Simulation summary

formula & symmetry & case & functional & result \\
\hline
Al2 O1 Ti6 & Fm-3m, #225 & - & r2SCAN & electric field gradient (EFG) V_zz at titanium nuclei -4.16 ×10²¹ V/m²; η_Q(Ti) 0.00; Ti quadrupolar coupling constant C_Q (absolute value) 24.8 MHz; maximum titanium nuclear quadrupole resonance (NQR) frequency 5.32 MHz; electric field gradient (EFG) V_zz at aluminum nuclei 0.00 ×10²¹ V/m²; electric field gradient (EFG) V_zz at oxygen nuclei 0.00 ×10²¹ V/m² \\
orthorhombic CaGe2O5 & - & - & r2SCAN & average linear thermal expansion coefficient at 100 K 2.3 10⁻⁶/K; average linear thermal expansion coefficient at 200 K 5.3 10⁻⁶/K; average linear thermal expansion coefficient at 300 K 7.1 10⁻⁶/K; average linear thermal expansion coefficient at 400 K 8.0 10⁻⁶/K; average linear thermal expansion coefficient at 500 K 8.5 10⁻⁶/K; average linear thermal expansion coefficient at 700 K 9.0 10⁻⁶/K \\
YxLa1−xCoO3 (x = 0.5) & Pnma, #62 & configurationally random alloy & HSE06 & calculated band-gap energy 2.76 eV \\
V11Pt & Immm & - & HSEsol & DOS within ~0.4 eV of E_F 0.826 states/eV per atom \\
Co3Fe(PO4)4 & Pm & - & r2SCAN+U shifted to the HSE06 gap & direct optical absorption onset E_onset at 1 μm⁻¹ 2.87 eV; calculated offset of the absorption onset above the band gap 0.04 eV; direct optical absorption onset E_onset at 10 μm⁻¹ 3.10 eV; direct absorption coefficient at 589 nm 0.00 per μm; ideal solar conversion efficiency of a 0.5 micron thick PV cell without phonon-assisted absorption 6.0 % \\
Nd2 O4 & C2/m, #12 & at a temperature of 600 K & r2SCAN & frequency ω at which the normalized cumulative κ_L reaches 50% 73 cm⁻¹; frequency ω at which the normalized cumulative κ_L reaches 90% 171 cm⁻¹ \\
Ce1 Cl6 K2 Tl1 & P2_1/c, #14 & - & r2SCAN+U & E above hull 34 meV/atom; crystal density 3.20 g/cm^3 \\
CdBr2·2H2O & C2/m, #12 & - & r2SCAN+rVV10 & average Bader volume of Cd 15.8 Å^3; average Bader volume of O 19.5 Å^3; average Bader volume of H 2.4 Å^3; average Bader volume of Br 36.7 Å^3 \\